Simulation summary

CsPdPO4 [I4/mcm]
functional: r²SCAN+rVV10
calculated least direct gap: 2.30 eV